formula  symmetry  system  functional  remark  result
Ca2BrCl3  C2/m  -  r²SCAN+rVV10  -  electron mass within layers 0.85 m_e; electron density of states mass 1.7 m_e; effective density of conduction states at 300 K 5.7e+19 per cm³; distance to the next conduction band 0.29 eV; hole mass 2.4 m_e; hole mass within layers 3.4 m_e
HoSmRb2Se4  P2/m  -  r²SCAN+rVV10  -  mean Bader charge (Rb) 0.79 e; mean Bader charge (Sm) 1.88 e; mean Bader charge (Ho) 1.91 e; mean Bader charge (Se) -1.34 e
Al2In4N5Sb  P3m1  -  vdW-DF3-opt2  -  density of states within about 0.4 eV of the Fermi level 0.157 states/eV per atom
Ga2Mg3Se6  R3  -  r²SCAN+rVV10 shifted to the HSE06 gap  -  computed onset above band gap 0.28 eV; onset of direct absorption at 10 per μm 3.63 eV; direct absorption at 589 nm 0.00 per μm; efficiency of an ideal solar cell 0.5 μm thick by direct absorption 10.7 %
Zn7MgSe8  F-43m  mobile electrons  HSE06 + spin-orbit coupling  -  highest power factor over relaxation time (300 K) 1.5 ×10¹⁰ W/(m K² s); highest power factor over relaxation time (600 K) 4.2 ×10¹⁰ W/(m K² s); highest power factor over relaxation time (900 K) 7.4 ×10¹⁰ W/(m K² s)
CsAg2I3  Pnma  -  r²SCAN+rVV10  -  energy above hull 0.0 meV/atom; cohesive energy 2.70 eV/atom; density 5.24 g/cm³; formation energy with spin-orbit coupling -0.779 eV/atom
amorphous Si4O5N2  -  interstitial O, mean over sites  hybrid DFT (HSE06)  this method failed its lab check in oxides; a learned potential made the glass; HSE06 spreads holes too much in silica  transition level above valence band (0/-2) 2.61 eV; transition level below conduction band (0/-2) 2.84 eV
ZnCuAg2F6  P2_1/c  -  r²SCAN+U  -  energy above hull 5 meV/atom; density 6.14 g/cm³
Nb3HfO6  R-3  temperature: 300  DFT (r2SCAN)  -  lattice thermal conductivity along c at 300 K by the Boltzmann equation in r2SCAN 15.18 W/(m K); ratio of the lattice thermal conductivity to the linear expansion at 300 K in r2SCAN 3.89 MW/m
BaLaAgO3  P21/m  -  DFT (r2SCAN)  -  strongest infrared line 181 cm-1; strongest infrared line's intensity 873 km/mol; total infrared intensity 3844 km/mol; highest polar longitudinal frequency 601 cm-1
BAl3SbAs3  P3m1  -  DFT (PBEsol)  -  elastic constant C33 174.4 GPa; elastic constant C44 29.98 GPa; Poisson's ratio (Hill average) 0.288; Vickers hardness (empirical estimate) 5.283 GPa; longitudinal speed of sound in a polycrystal 5.329 km/s; transverse speed of sound in a polycrystal 2.906 km/s
IrZnSbO6  P4_2nm  temperature: 600 K  DFT (r2SCAN)  -  cubic forces at classical thermal displacements percent of harmonic 19; four phonon percent of heat carrying phonons scattering 9; tunnelling percent of conductivity 6
SnCaS2F  P4/nmm  temperature: 300 K  r²SCAN+rVV10  -  cubic forces at classical thermal displacements percent of harmonic 21; four phonon percent of heat carrying phonons scattering 11; tunnelling percent of conductivity 5
largely disordered Al3Ni in contact with ZrO2, with 2 O/nm² at the interface  -  -  DFT (r2SCAN)  a learned potential made the glass; this method failed its lab check  effective work function 3.776 eV
amorphous selenium  -  -  r²SCAN+rVV10  a learned potential made the glass  mean Born charge (Se) 0.00 e
USrCsBr6  P-31c  -  r²SCAN+U  -  mean electron effective mass 16.00 m_e
BiAg5S5  C2/m  -  hybrid DFT (HSE06)  -  computed band gap 0.0 eV
CuCa3Si3  C2/m  -  DFT (r2SCAN)  -  interband ε2 (0.5 eV) 13; interband ε2 (0.75 eV) 8.6; interband ε2 (1 eV) 11; interband ε2 (1.25 eV) 10; interband ε2 (1.5 eV) 8.9; interband ε2 (2 eV) 13
wolframite-type WMgO4  -  O self-interstitial (O_i)  r²SCAN with HSE06 band edges  -  unpaired electrons (charge +2) 0.00; unpaired electrons (charge +1) 1; unpaired electrons (charge 0) 0.00; unpaired electrons (charge -2) 0.00
Ti3AlN2  P63/mmc  -  LDA (VWN)  -  density of states within about 0.4 eV of the Fermi level 0.469 states/eV per atom
CuIrSc  Cmcm  -  DFT (PBEsol)  -  lowest optical phonon at the zone centre (negative if imaginary) 88.52 cm⁻¹
NiBeO2  P3m1  temperature: 300, grain: 20  Boltzmann equation in the hybrid HSE06  -  mean width of the phonons, as a share of their frequency, at 300 K by the Boltzmann equation in HSE06 2.95 %; share of the lattice thermal conductivity that is tunnelling between modes at 300 K by the Boltzmann equation in HSE06 2.19 %
Pt4YLa3  P-1  -  DFT (r2SCAN)  -  electrons per atom (filled shells, La 5d) 2.1; band centre from the Fermi level (filled shells, La 5d) -2.77 eV; electrons per atom (filled shells, La 4f) 0.2; band centre from the Fermi level (filled shells, La 4f) -2.54 eV; electrons per atom (filled shells, Y 4d) 1.8; band centre from the Fermi level (filled shells, Y 4d) -2.68 eV
CsPO2S  P2_1/c  -  DFT (r2SCAN)  -  mean Bader basin volume (Cs) 38.8 Å³; mean Bader basin volume (P) 4.7 Å³; mean Bader basin volume (O) 17.8 Å³; mean Bader basin volume (S) 38.2 Å³